The P 2p3/2 photoelectron line of ZnIn4P4S (space group R3m, no. 160) was studied in HSE06, where its core-level-to-VBM binding energy difference equals 127.87 eV.

Within r²SCAN, the S 2p photoelectron line of stannite copper cadmium tin sulphide (reference: 2H-TaS2, in space group 194) is found to have a core-level-to-VBM binding energy difference of 162.03 eV, a core-level shift (CLS) of 1.22 eV, an initial-state BE shift of 0.91 eV and a final-state part of the XPS binding energy shift of 0.31 eV.

Within HSE06, the Al 2p3/2 core level of alpha-CaAlF5 (space group C2/c) is found to have a core-level-to-VBM binding energy difference of 70.46 eV.

The Ag 3d5/2 photoelectron line of cubic trisilver phosphate was studied in HSE06, where its core-level-to-VBM binding energy difference equals 364.52 eV.